Calculated properties

Compound, Symmetry, Functional, Volume of the conventional unit cell (28 atoms) [Å³]
RbTlSn₂O₃, "P2₁3, no. 198", DFT-r2SCAN, 653.0